Computed values

| formula | space group | theory | intensity reflection coefficient at 450 nm [%] | intensity reflection coefficient at 550 nm [%] | intensity reflection coefficient at 633 nm [%] | intensity reflection coefficient at 650 nm [%] |
|---|---|---|---|---|---|---|
| MAX-phase Mo<sub>2</sub>GaC | - | r2SCAN meta-GGA | 44 | 41 | 58 | 60 |
| Ba2ScRhO6 | Fm-3m | r2SCAN meta-GGA | 13 | 9 | 24 | 26 |
| Zr2PdPt5 | Pbam | r2SCAN meta-GGA | 62 | 58 | 60 | 60 |
| LaFe<sub>2</sub>Al<sub>3</sub> | No. 191 | r2SCAN meta-GGA | 48 | 53 | 54 | 55 |
| Sr3Pt2Au | Cmmm | r2SCAN meta-GGA | 52 | 51 | 55 | 55 |
| Pt<sub>2</sub>RhSe<sub>6</sub> | No. 12 | r2SCAN+rVV10 | 54 | 50 | 48 | 48 |
| AgAuZn<sub>5</sub> | No. 74 | r2SCAN meta-GGA | 70 | 66 | 61 | 61 |
| Y<sub>2</sub>Rh<sub>3</sub>GaSi<sub>4</sub> | No. 115 | r2SCAN meta-GGA | 43 | 40 | 51 | 52 |
| Hf7B6C3 | Cmmm | r2SCAN meta-GGA | 45 | 47 | 49 | 48 |
| Sc<sub>2</sub>NiIrIn<sub>4</sub> | No. 38 | r2SCAN meta-GGA | 51 | 51 | 53 | 54 |
| CaZn<sub>2</sub> | No. 74 | r2SCAN meta-GGA | 63 | 68 | 68 | 67 |
| Er<sub>3</sub>Ni<sub>6</sub>Al<sub>2</sub> | No. 229 | r2SCAN meta-GGA | 53 | 66 | 68 | 66 |
| Sr<sub>3</sub>Ca<sub>3</sub>Au<sub>4</sub> | No. 38 | r2SCAN meta-GGA | 62 | 68 | 69 | 69 |
| Y<sub>2</sub>CuSi | No. 38 | r2SCAN meta-GGA | 37 | 47 | 50 | 50 |
| CaAg3Zn2 | P63/mmc | r2SCAN meta-GGA | 75 | 80 | 77 | 78 |
| In<sub>12</sub>Sn<sub>6</sub>Bi | No. 166 | r2SCAN meta-GGA | 80 | 80 | 82 | 82 |
| Y<sub>2</sub>Pt<sub>3</sub>ZnGe<sub>4</sub> | No. 115 | r2SCAN meta-GGA | 46 | 46 | 45 | 46 |
| Mg<sub>3</sub>In<sub>12</sub>Bi | No. 123 | r2SCAN meta-GGA | 88 | 89 | 89 | 89 |
| Ca<sub>2</sub>MgPd<sub>4</sub>Ge<sub>3</sub> | No. 115 | r2SCAN meta-GGA | 46 | 63 | 65 | 65 |
| BaSrGaGe | No. 38 | r2SCAN meta-GGA | 40 | 42 | 42 | 42 |
| Sr<sub>2</sub>LaMg<sub>9</sub> | No. 166 | r2SCAN meta-GGA | 61 | 58 | 67 | 68 |
| LaMg<sub>3</sub>Al<sub>2</sub> | No. 71 | r2SCAN meta-GGA | 65 | 69 | 65 | 65 |
| BiSbTe2 | P3m1 | r2SCAN+rVV10 | 65 | 64 | 63 | 62 |
| CaSc<sub>3</sub> | No. 187 | r2SCAN meta-GGA | 61 | 60 | 56 | 55 |
| Ca<sub>2</sub>AuBi | No. 123 | r2SCAN+rVV10 | 46 | 70 | 76 | 76 |
| Mn<sub>2</sub>FeB<sub>2</sub> | No. 65 | r2SCAN meta-GGA | 49 | 55 | 60 | 61 |
| VNiPt | No. 59 | r2SCAN meta-GGA | 67 | 61 | 60 | 60 |
| Ru<sub>2</sub>GaB<sub>2</sub> | No. 139 | r2SCAN meta-GGA | 44 | 44 | 37 | 36 |
| SrMg3Pt2 | C2/m | r2SCAN meta-GGA | 50 | 66 | 67 | 67 |
| Ta<sub>3</sub>W<sub>5</sub> | No. 123 | r2SCAN meta-GGA | 52 | 54 | 57 | 57 |
| VPdCu | No. 129 | r2SCAN meta-GGA | 59 | 64 | 61 | 61 |
| Nb<sub>3</sub>V<sub>2</sub>B<sub>6</sub> | No. 65 | r2SCAN meta-GGA | 49 | 51 | 54 | 54 |